DFT results

PtRhMg (Imma) / r2SCAN (remark: metallic, and in good metals electrons carry most of the heat) / bulk over shear modulus 2.27 / longitudinal sound speed 5.01 km/s / transverse sound speed 2.64 km/s / mean sound speed 2.95 km/s / Debye temperature 346 K / minimum lattice thermal conductivity 0.89 W/(m K)
PtRh2Fe3 (P4/mmm) / r2SCAN (remark: metallic, and in good metals electrons carry most of the heat) / bulk over shear modulus 2.32 / longitudinal sound speed 5.36 km/s / transverse sound speed 2.80 km/s / mean sound speed 3.14 km/s / Debye temperature 393 K / minimum lattice thermal conductivity 1.1 W/(m K)
GaCa2 (P-62m) / r2SCAN (remark: metallic, and in good metals electrons carry most of the heat) / bulk over shear modulus 1.85 / longitudinal sound speed 4.42 km/s / transverse sound speed 2.48 km/s / mean sound speed 2.76 km/s / Debye temperature 265 K / minimum lattice thermal conductivity 0.54 W/(m K)
PtC8H12S4 (P-1) / r2SCAN+rVV10 / bulk over shear modulus 2.28 / longitudinal sound speed 2.74 km/s / transverse sound speed 1.44 km/s / mean sound speed 1.61 km/s / Debye temperature 214 K / minimum lattice thermal conductivity 0.63 W/(m K)
SrPd4SnP2 (P4/mmm) / r2SCAN (remark: metallic, and in good metals electrons carry most of the heat) / bulk over shear modulus 3.38 / longitudinal sound speed 4.56 km/s / transverse sound speed 2.10 km/s / mean sound speed 2.36 km/s / Debye temperature 267 K / minimum lattice thermal conductivity 0.70 W/(m K)
Cr4W2V3 (P-3m1) / r2SCAN (remark: metallic, and in good metals electrons carry most of the heat) / bulk over shear modulus 2.54 / longitudinal sound speed 6.17 km/s / transverse sound speed 3.13 km/s / mean sound speed 3.51 km/s / Debye temperature 445 K / minimum lattice thermal conductivity 1.3 W/(m K)
Y2CuSi3 (P6/mmm) / r2SCAN (remark: metallic, and in good metals electrons carry most of the heat) / bulk over shear modulus 1.38 / longitudinal sound speed 6.58 km/s / transverse sound speed 4.00 km/s / mean sound speed 4.42 km/s / Debye temperature 495 K / minimum lattice thermal conductivity 1.2 W/(m K)
Bi5SrO9 (P1) / r2SCAN+rVV10 / bulk over shear modulus 2.44 / longitudinal sound speed 3.23 km/s / transverse sound speed 1.66 km/s / mean sound speed 1.86 km/s / Debye temperature 216 K / minimum lattice thermal conductivity 0.55 W/(m K)
InZn2PN4 (Pmn2_1) / r2SCAN / bulk over shear modulus 2.03 / longitudinal sound speed 7.06 km/s / transverse sound speed 3.85 km/s / mean sound speed 4.29 km/s / Debye temperature 566 K / minimum lattice thermal conductivity 1.6 W/(m K)
Hf2BSb (P63/mmc) / r2SCAN (remark: metallic, and in good metals electrons carry most of the heat) / bulk over shear modulus 1.87 / longitudinal sound speed 4.52 km/s / transverse sound speed 2.53 km/s / mean sound speed 2.82 km/s / Debye temperature 317 K / minimum lattice thermal conductivity 0.76 W/(m K)
TaHf2Ca3N6 (C2/m) / r2SCAN (remark: metallic, and in good metals electrons carry most of the heat) / bulk over shear modulus 1.30 / longitudinal sound speed 6.91 km/s / transverse sound speed 4.26 km/s / mean sound speed 4.70 km/s / Debye temperature 601 K / minimum lattice thermal conductivity 1.6 W/(m K)
Ag2Sr2TeSF2 (P4mm) / r2SCAN / bulk over shear modulus 2.10 / longitudinal sound speed 4.00 km/s / transverse sound speed 2.16 km/s / mean sound speed 2.41 km/s / Debye temperature 261 K / minimum lattice thermal conductivity 0.61 W/(m K)
Pd2Ni2TiZrHfAs4 (Pm) / r2SCAN (remark: metallic, and in good metals electrons carry most of the heat) / bulk over shear modulus 2.25 / longitudinal sound speed 5.10 km/s / transverse sound speed 2.69 km/s / mean sound speed 3.01 km/s / Debye temperature 353 K / minimum lattice thermal conductivity 0.90 W/(m K)
RuMnY (Imma) / r2SCAN (remark: metallic, and in good metals electrons carry most of the heat) / bulk over shear modulus 3.29 / longitudinal sound speed 4.58 km/s / transverse sound speed 2.13 km/s / mean sound speed 2.40 km/s / Debye temperature 272 K / minimum lattice thermal conductivity 0.71 W/(m K)
PdAuV2S4 (P-3m1) / r2SCAN (remark: metallic, and in good metals electrons carry most of the heat) / bulk over shear modulus 1.71 / longitudinal sound speed 4.83 km/s / transverse sound speed 2.77 km/s / mean sound speed 3.08 km/s / Debye temperature 360 K / minimum lattice thermal conductivity 0.89 W/(m K)
ZnLa4 (I4/mmm) / r2SCAN (remark: metallic, and in good metals electrons carry most of the heat) / bulk over shear modulus 1.46 / longitudinal sound speed 3.15 km/s / transverse sound speed 1.88 km/s / mean sound speed 2.08 km/s / Debye temperature 192 K / minimum lattice thermal conductivity 0.37 W/(m K)
NbCo2Ru (P4/mmm) / r2SCAN (remark: metallic, and in good metals electrons carry most of the heat) / bulk over shear modulus 1.81 / longitudinal sound speed 6.09 km/s / transverse sound speed 3.43 km/s / mean sound speed 3.82 km/s / Debye temperature 481 K / minimum lattice thermal conductivity 1.3 W/(m K)
Rh4Mn3Mg (Pmmm) / r2SCAN (remark: metallic, and in good metals electrons carry most of the heat) / bulk over shear modulus 1.97 / longitudinal sound speed 5.56 km/s / transverse sound speed 3.06 km/s / mean sound speed 3.41 km/s / Debye temperature 420 K / minimum lattice thermal conductivity 1.1 W/(m K)
Co3RuAl4 (P4/mmm) / r2SCAN (remark: metallic, and in good metals electrons carry most of the heat) / bulk over shear modulus 1.40 / longitudinal sound speed 7.27 km/s / transverse sound speed 4.40 km/s / mean sound speed 4.86 km/s / Debye temperature 634 K / minimum lattice thermal conductivity 1.7 W/(m K)
Re5Pr12C15 (P-62m) / r2SCAN (remark: metallic, and in good metals electrons carry most of the heat) / bulk over shear modulus 1.88 / longitudinal sound speed 4.97 km/s / transverse sound speed 2.77 km/s / mean sound speed 3.09 km/s / Debye temperature 351 K / minimum lattice thermal conductivity 0.85 W/(m K)
InSe3 (P1) / r2SCAN+rVV10 / bulk over shear modulus 1.97 / longitudinal sound speed 2.71 km/s / transverse sound speed 1.49 km/s / mean sound speed 1.66 km/s / Debye temperature 162 K / minimum lattice thermal conductivity 0.34 W/(m K)
ZnCuAgSiTe4 (I-4) / r2SCAN+rVV10 / bulk over shear modulus 2.57 / longitudinal sound speed 3.79 km/s / transverse sound speed 1.92 km/s / mean sound speed 2.15 km/s / Debye temperature 211 K / minimum lattice thermal conductivity 0.46 W/(m K)
Ti3Co4As4 (Pm) / r2SCAN (remark: metallic, and in good metals electrons carry most of the heat) / bulk over shear modulus 2.10 / longitudinal sound speed 5.81 km/s / transverse sound speed 3.14 km/s / mean sound speed 3.50 km/s / Debye temperature 429 K / minimum lattice thermal conductivity 1.1 W/(m K)
Rb3SbS4 (Pnma) / r2SCAN+rVV10 / bulk over shear modulus 1.94 / longitudinal sound speed 3.06 km/s / transverse sound speed 1.69 km/s / mean sound speed 1.88 km/s / Debye temperature 177 K / minimum lattice thermal conductivity 0.36 W/(m K)
Sn2AlY2 (Immm) / r2SCAN (remark: metallic, and in good metals electrons carry most of the heat) / bulk over shear modulus 1.90 / longitudinal sound speed 4.55 km/s / transverse sound speed 2.53 km/s / mean sound speed 2.82 km/s / Debye temperature 286 K / minimum lattice thermal conductivity 0.62 W/(m K)
AlGaCuMg3Y3 (P-6) / r2SCAN (remark: metallic, and in good metals electrons carry most of the heat) / bulk over shear modulus 1.51 / longitudinal sound speed 5.39 km/s / transverse sound speed 3.20 km/s / mean sound speed 3.54 km/s / Debye temperature 374 K / minimum lattice thermal conductivity 0.82 W/(m K)
ErSeO3Cl (Pnma) / r2SCAN / bulk over shear modulus 1.93 / longitudinal sound speed 3.94 km/s / transverse sound speed 2.18 km/s / mean sound speed 2.43 km/s / Debye temperature 275 K / minimum lattice thermal conductivity 0.67 W/(m K)
Ni20Zr3B6 (Fm-3m) / r2SCAN (remark: metallic, and in good metals electrons carry most of the heat) / bulk over shear modulus 2.61 / longitudinal sound speed 6.52 km/s / transverse sound speed 3.28 km/s / mean sound speed 3.68 km/s / Debye temperature 504 K / minimum lattice thermal conductivity 1.5 W/(m K)
AlGa4Zn3Y2 (P-4m2) / r2SCAN (remark: metallic, and in good metals electrons carry most of the heat) / bulk over shear modulus 1.67 / longitudinal sound speed 4.99 km/s / transverse sound speed 2.88 km/s / mean sound speed 3.19 km/s / Debye temperature 362 K / minimum lattice thermal conductivity 0.87 W/(m K)
Ti3La4O8S4 (C2) / r2SCAN / bulk over shear modulus 1.86 / longitudinal sound speed 5.64 km/s / transverse sound speed 3.16 km/s / mean sound speed 3.52 km/s / Debye temperature 414 K / minimum lattice thermal conductivity 1.0 W/(m K)
Cu2O (Imma) / r2SCAN / bulk over shear modulus 3.11 / longitudinal sound speed 3.71 km/s / transverse sound speed 1.76 km/s / mean sound speed 1.98 km/s / Debye temperature 250 K / minimum lattice thermal conductivity 0.73 W/(m K); vs experiment: Cu2O (Pn-3m): longitudinal speed of sound 4.5 km/s (single crystal); Cu2O (cuprite, Pn-3m): Debye temperature 188 K (298 K)
Cu2CdSiSeS3 (Cm) / r2SCAN / bulk over shear modulus 2.61 / longitudinal sound speed 5.03 km/s / transverse sound speed 2.53 km/s / mean sound speed 2.84 km/s / Debye temperature 312 K / minimum lattice thermal conductivity 0.77 W/(m K)